Simulation summary

Crystal; Space group; Method; Remark; Result
NaPCO; R3m, rhombohedral; GGA-PBE; doubtful: it relaxed to a cell whose proportions differ from the given one's by over 8%; cell volume (hexagonal axes, 12 atoms) 281.5 Å³
CoPtPd₂Si₄; Pm, monoclinic; PET-OMat-S (machine-learned potential); -; "cell volume (8 atoms) 114.2 Å³; volume per atom 14.28 Å³"